{"compound": "Ba₃SrGa", "space_group": "C2/m", "method": "r²SCAN", "Ba 5p orbital occupancy per atom": 6.0, "E_F-referenced center of mass of the occupied Ba 5p partial DOS [eV]": -14.53, "Ga 4s orbital occupancy per atom": 1.7, "E_F-referenced center of mass of the occupied Ga 4s partial DOS [eV]": -5.41, "Ga 4p orbital occupancy per atom": 3.6, "E_F-referenced center of mass of the occupied Ga 4p partial DOS [eV]": -0.70}
{"compound": "C16H13NO2", "space_group": "P-1", "method": "r2SCAN+rVV10", "N 2p orbital occupancy per atom": 3.6, "normalized first moment of the occupied N 2p projected density of states about the VBM [eV]": -3.28}
{"compound": "YGa3", "space_group": "P63/mmc", "method": "r²SCAN", "Y 4d orbital occupancy per atom": 2.3, "E_F-referenced center of mass of the occupied Y 4d partial DOS [eV]": -2.50, "Ga 4s orbital occupancy per atom": 1.1, "E_F-referenced center of mass of the occupied Ga 4s partial DOS [eV]": -6.21, "Ga 4p orbital occupancy per atom": 2.0, "E_F-referenced center of mass of the occupied Ga 4p partial DOS [eV]": -3.54}
{"compound": "Sr3In2As4", "space_group": "C2/c", "method": "r2SCAN+rVV10", "In 5s orbital occupancy per atom": 1.0, "normalized first moment of the occupied In 5s projected density of states about the VBM [eV]": -6.38, "In 5p orbital occupancy per atom": 1.8, "As 4s orbital occupancy per atom": 1.6, "normalized first moment of the occupied As 4s projected density of states about the VBM [eV]": -10.30, "As 4p orbital occupancy per atom": 4.4}
{"compound": "RuHBrCl₆", "space_group": "C2", "method": "r2SCAN+rVV10", "Cl 3p orbital occupancy per atom": 5.2, "normalized first moment of the occupied Cl 3p projected density of states about the VBM [eV]": -2.96}
{"compound": "Pd₃AuBi₆Sb₂", "space_group": "R3̄", "method": "r2SCAN+rVV10", "Pd 4d orbital occupancy per atom": 9.2, "E_F-referenced center of mass of the occupied Pd 4d partial DOS [eV]": -3.59, "Au 5d orbital occupancy per atom": 9.5, "E_F-referenced center of mass of the occupied Au 5d partial DOS [eV]": -5.26, "Bi 6s orbital occupancy per atom": 1.8, "E_F-referenced center of mass of the occupied Bi 6s partial DOS [eV]": -11.02}
{"compound": "GdCuO₂", "space_group": "R3̄m", "method": "r²SCAN", "O 2p orbital occupancy per atom": 5.0, "normalized first moment of the occupied O 2p projected density of states about the VBM [eV]": -3.50}
{"compound": "ScRh₅Zn₄", "space_group": "P4/mmm", "method": "r²SCAN", "Sc 3d orbital occupancy per atom": 1.8, "E_F-referenced center of mass of the occupied Sc 3d partial DOS [eV]": -2.42, "Rh 4d orbital occupancy per atom": 8.7, "E_F-referenced center of mass of the occupied Rh 4d partial DOS [eV]": -2.07, "Zn 3d orbital occupancy per atom": 10, "E_F-referenced center of mass of the occupied Zn 3d partial DOS [eV]": -6.74}
{"compound": "La₂Pd₅Cu₅", "space_group": "Pmmm", "method": "r²SCAN", "La 5d orbital occupancy per atom": 2.1, "E_F-referenced center of mass of the occupied La 5d partial DOS [eV]": -3.03, "La 4f orbital occupancy per atom": 0.2, "E_F-referenced center of mass of the occupied La 4f partial DOS [eV]": -2.47, "Pd 4d orbital occupancy per atom": 9.3, "E_F-referenced center of mass of the occupied Pd 4d partial DOS [eV]": -3.07}
{"compound": "Sc₂FeGeC", "space_group": "P4/mmm", "method": "r²SCAN", "Sc 3d orbital occupancy per atom": 1.8, "E_F-referenced center of mass of the occupied Sc 3d partial DOS [eV]": -2.68, "Fe 3d orbital occupancy per atom": 6.6, "E_F-referenced center of mass of the occupied Fe 3d partial DOS [eV]": -2.84, "Ge 4s orbital occupancy per atom": 1.5, "E_F-referenced center of mass of the occupied Ge 4s partial DOS [eV]": -8.81}
{"compound": "Rb₃PuF₇", "space_group": "Cm", "method": "r2SCAN+U", "F 2p orbital occupancy per atom": 5.6, "normalized first moment of the occupied F 2p projected density of states about the VBM [eV]": -2.27}
{"compound": "CrSbO₄", "space_group": "I4₁md", "method": "r2SCAN+U", "O 2p orbital occupancy per atom": 5.0, "normalized first moment of the occupied O 2p projected density of states about the VBM [eV]": -3.83}
{"compound": "C₁₅H₁₂N₄O₂", "space_group": "P1̄", "method": "r2SCAN+rVV10", "C 2p orbital occupancy per atom": 2.7, "normalized first moment of the occupied C 2p projected density of states about the VBM [eV]": -5.28, "H 1s orbital occupancy per atom": 0.7, "normalized first moment of the occupied H 1s projected density of states about the VBM [eV]": -5.82, "O 2p orbital occupancy per atom": 4.4, "normalized first moment of the occupied O 2p projected density of states about the VBM [eV]": -3.62}
{"compound": "Mg₃Ru₂PdSn₃", "space_group": "P6̄2m", "method": "r²SCAN", "Sn 5p orbital occupancy per atom": 3.1, "E_F-referenced center of mass of the occupied Sn 5p partial DOS [eV]": -3.41}
{"compound": "Rh2HfIn", "space_group": "Fm-3m", "method": "r²SCAN", "Rh 4d orbital occupancy per atom": 8.4, "E_F-referenced center of mass of the occupied Rh 4d partial DOS [eV]": -3.07, "Hf 5d orbital occupancy per atom": 2.8, "E_F-referenced center of mass of the occupied Hf 5d partial DOS [eV]": -3.34, "In 5s orbital occupancy per atom": 1.1, "E_F-referenced center of mass of the occupied In 5s partial DOS [eV]": -7.04}
{"compound": "C₆H₁₆CaN₁₄O₁₀", "space_group": "P1̄", "method": "r2SCAN+rVV10", "H 1s orbital occupancy per atom": 0.4, "normalized first moment of the occupied H 1s projected density of states about the VBM [eV]": -6.75}
{"compound": "A-site-ordered perovskite BiCu₃Cr₄O₁₂", "method": "r2SCAN+U", "Bi 6s orbital occupancy per atom": 1.8, "E_F-referenced center of mass of the occupied Bi 6s partial DOS [eV]": -8.74, "Bi 6p orbital occupancy per atom": 1.2, "E_F-referenced center of mass of the occupied Bi 6p partial DOS [eV]": -4.77, "Cu 3d orbital occupancy per atom": 9.2, "E_F-referenced center of mass of the occupied Cu 3d partial DOS [eV]": -3.51}
{"compound": "C7H5Br2NS", "space_group": "P21/c", "method": "r2SCAN+rVV10", "S 3p orbital occupancy per atom": 4.3, "normalized first moment of the occupied S 3p projected density of states about the VBM [eV]": -1.39, "Br 4p orbital occupancy per atom": 5.0, "normalized first moment of the occupied Br 4p projected density of states about the VBM [eV]": -2.65}
{"compound": "NbW₄Mo₅", "space_group": "P4/mmm", "method": "r²SCAN", "Nb 4d orbital occupancy per atom": 4.1, "E_F-referenced center of mass of the occupied Nb 4d partial DOS [eV]": -2.44, "W 5d orbital occupancy per atom": 4.8, "E_F-referenced center of mass of the occupied W 5d partial DOS [eV]": -3.04, "Mo 4d orbital occupancy per atom": 5.2, "E_F-referenced center of mass of the occupied Mo 4d partial DOS [eV]": -2.85}
{"compound": "AgAu₄Zn₁₀", "space_group": "R3̄m", "method": "r²SCAN", "Ag 4d orbital occupancy per atom": 9.9, "E_F-referenced center of mass of the occupied Ag 4d partial DOS [eV]": -5.49, "Au 5d orbital occupancy per atom": 9.8, "E_F-referenced center of mass of the occupied Au 5d partial DOS [eV]": -5.20, "Zn 3d orbital occupancy per atom": 10, "E_F-referenced center of mass of the occupied Zn 3d partial DOS [eV]": -7.51}
{"compound": "Mg₃TiPt₁₂", "space_group": "P4/mmm", "method": "r²SCAN", "Ti 3d orbital occupancy per atom": 2.8, "E_F-referenced center of mass of the occupied Ti 3d partial DOS [eV]": -2.95, "Pt 5d orbital occupancy per atom": 9.0, "E_F-referenced center of mass of the occupied Pt 5d partial DOS [eV]": -3.43}
{"compound": "Fe₂PaVO₈", "space_group": "I4̄m2", "method": "r2SCAN+U", "V 3d orbital occupancy per atom": 2.8, "normalized first moment of the occupied V 3d projected density of states about the VBM [eV]": -4.13, "O 2p orbital occupancy per atom": 4.8, "normalized first moment of the occupied O 2p projected density of states about the VBM [eV]": -3.10}
{"compound": "Ca₂Pt₅P₂", "space_group": "P4/mmm", "method": "r²SCAN", "Pt 5d orbital occupancy per atom": 9.1, "E_F-referenced center of mass of the occupied Pt 5d partial DOS [eV]": -3.58, "P 3p orbital occupancy per atom": 3.7, "E_F-referenced center of mass of the occupied P 3p partial DOS [eV]": -5.58}
{"compound": "Ti₂PdPt₂", "space_group": "P4/mbm", "method": "r²SCAN", "Ti 3d orbital occupancy per atom": 2.8, "E_F-referenced center of mass of the occupied Ti 3d partial DOS [eV]": -2.63, "Pd 4d orbital occupancy per atom": 9.3, "E_F-referenced center of mass of the occupied Pd 4d partial DOS [eV]": -2.72, "Pt 5d orbital occupancy per atom": 8.9, "E_F-referenced center of mass of the occupied Pt 5d partial DOS [eV]": -4.42}